Compound, Space group, Method, Remark, Magnetic moment [μB per formula unit]
MnNb2O6, "Pbcn, #60", r2SCAN meta-GGA, in its own antiferromagnetic order, 0.00
Mn2Co2Ge, "R-3m, #166", r2SCAN meta-GGA, -, 0.00
Ag2CdO4, Pbcm, r2SCAN meta-GGA, -, 0.00
Ga4GeSb2Te, "I-42m, #121", r2SCAN meta-GGA, -, 0.00